First-principles data

1. CdHgGeSe4 (I-4, No. 82): r2SCAN+rVV10 energy above hull (E_hull) 0.0 meV per atom, cohesive energy (E_coh) 2.84 eV/atom, ρ 6.30 g/cm^3, formation energy E_f calculated with spin–orbit coupling (SOC) -0.421 eV/atom